Q: What does r2SCAN give for BaIr2GaGe [P4/nmm, #129]?
A: The Im ε_inter at ħω = 0.5 eV is 47, the Im ε_inter at ħω = 0.75 eV is 45, the Im ε_inter at ħω = 1 eV is 26, the Im ε_inter at ħω = 1.25 eV is 21, the Im ε_inter at ħω = 1.5 eV is 22 and the Im ε_inter at ħω = 2 eV is 18.

Q: What does r2SCAN+U give for K2CoNpO6 [I4/mmm, #139]?
A: The E_hull is 102 meV/atom, the ρ_calc is 5.44 g cm⁻³ and the formation energy E_f calculated with spin–orbit coupling (SOC) is -2.208 eV atom⁻¹.

Q: What does r2SCAN+rVV10 give for a (331) slab of NaCl-type AgI?
A: The specific surface energy is 0.3 J/m².

Q: What does r2SCAN give for ScCu9In2 [R-3m, #166]?
A: The width of the hyperbolic frequency range is 0.00 eV and the average interband dielectric loss factor ε″ over the 800–2500 nm band is 54.

Q: What does PBEsol give for InAl7As7P [Cm, #8] (+3% biaxial strain in the (100) plane)?
A: The reciprocal of the direction-averaged inverse hole effective mass is 0.207 m₀, the strain-induced change in total energy is 18.95 meV/atom and the mean biaxial stress (tension positive) is 4.214 GPa.

Task: estimate the PET-OMat-S (machine-learned potential) result for a (11-20) slab of Ru3RhCo3 [R3m, #160] (6.5 Å film).
Answer: specific surface energy 2.5 J/m²

Q: What does r2SCAN give for RaAlH5 [Pna21, #33]?
A: The E_hull is 0.0 meV/atom, the E_coh per atom is 2.80 eV atom⁻¹, the ρ_calc is 4.88 g cm⁻³ and the formation energy E_f calculated with spin–orbit coupling (SOC) is -0.412 eV atom⁻¹.

Q: What does r2SCAN give for neutral V_Ru in pyrochlore Tb2Ru2O7 (Ru-rich)?
A: The unrelaxed defect formation energy is 6.81 eV.

Task: estimate the HSE06 result for FeInAlF6 [C2, #5].
Answer: highest Fe on-site moment magnitude within atom-centered spheres 3.51 μB

Task: estimate the r2SCAN+U result for FeMoO3 [P-1, #2].
Answer: E_form -1.8 eV atom⁻¹

Q: What does r2SCAN give for Zn2NF [I-42d, #122]?
A: The maximum longitudinal piezoelectric coefficient e33* is 0.12 C/m2, the largest longitudinal piezoelectric charge coefficient is 1.4 pC/N, the max. piezo charge constant d (shear mode) is 3.5 pC/N, the magnitude of the hydrostatic piezoelectric coefficient dh is 0.0 pC/N, the maximum longitudinal piezoelectric voltage coefficient is 10.6 mV m/N and the square of the maximum thickness-mode electromechanical coupling factor is 0.1 %.

Q: What does PBE0 give for DyCuGe [P63mc]?
A: The E_form is -0.8 eV atom⁻¹.